{"compound": "rhombohedral Ti4Ge(PO4)6", "space_group": "#146", "method": "r2SCAN+U", "conventional cell volume (hexagonal axes, 105 atoms) [Å³]": 1373}
{"compound": "rhombohedral LiBaPb3B3N6", "space_group": "#166", "method": "DFT (PBEsol)", "conventional cell volume (hexagonal axes) [Å³]": 637.2, "number of formula units Z": 3}